First-principles data

[r2SCAN+rVV10] CeMgNi4 (space group F-43m): unit cell volume (24 atoms) = 333.6 Å³
[HSE06] AlAuRh₂ (space group P4/mmm): unit cell volume = 57.84 Å³, number of atoms in the cell = 4
[r2SCAN+U] CuF₆Pd₂ (space group P4₂/mnm): unit cell volume = 234.7 Å³, number of formula units Z = 2
[PBEsol] SrIn3 (space group P63/mmc): unit cell volume = 219.0 Å³, number of atoms in the cell = 8
[vdW-DF-cx] HoMnO3 (space group P63cm): unit cell volume (Z = 6) = 361.8 Å³
[PBEsol] AuLaZn (space group Pnma): unit cell volume (Z = 4) = 262.3 Å³, volume per atom = 21.86 Å³
[PBEsol] Zr3NbSi2 (space group Cmcm): unit cell volume (Z = 4) = 432.5 Å³
[HISS] Bi₃La₄Te (space group P2/c): unit cell volume (Z = 2) = 573.9 Å³
[r²SCAN] Au₄Ba₂CaSn₃ (space group P4̄m2): unit cell volume (10 atoms) = 271.3 Å³
[r²SCAN] Ga₂Mg₃NaPt₂ (space group P3m1): unit cell volume = 147.2 Å³, number of formula units Z = 1
[PBE] AuCuSn₂ (space group Pnnm): unit cell volume = 173.3 Å³, number of formula units Z = 2, volume per atom = 21.67 Å³
[PET-OMAD-S (machine-learned potential)] CdO₆SnW (space group P4₂nm): unit cell volume = 223.4 Å³, number of atoms in the cell = 18, volume per atom = 12.41 Å³
[LDA] WMoSi4 (space group C2/m): unit cell volume (12 atoms) = 157.2 Å³
[r²SCAN] monoclinic barium carbonate: unit cell volume = 156.9 Å³, number of formula units Z = 2
[BLYP] ScAu4In (space group Cmmm): unit cell volume = 241.9 Å³, number of atoms in the cell = 12
[SCAN] AgLi₂Sb (space group Fm3̄m): unit cell volume = 273.1 Å³, number of formula units Z = 4, volume per atom = 17.07 Å³